Computed values

According to r2SCAN+U, monoclinic Cs2Mn(AsO4)(CO3) in P2_1/m has a nearest-neighbour bond length d(C–O) of 1.23 Å, a nearest-neighbour bond length d(As–O) of 1.67 Å, a nearest-neighbour bond length d(Mn–O) of 1.88 Å and a nearest-neighbour bond length d(Cs–O) of 2.83 Å.
According to r2SCAN meta-GGA, triclinic Pd2Sn8Sb in P1 has a nearest-neighbour bond length d(Pd–Sn) of 2.71 Å and a nearest-neighbour bond length d(Sn–Sb) of 2.88 Å.
According to r2SCAN meta-GGA, tetragonal La2Ir3PtAs4 in P-4m2 has a nearest-neighbour bond length d(Ir–As) of 2.45 Å, a nearest-neighbour bond length d(Pt–As) of 2.58 Å and a nearest-neighbour bond length d(La–As) of 3.27 Å.
According to r2SCAN+U, VO2 in P4/ncc has a nearest-neighbour bond length d(V–O) of 1.65 Å.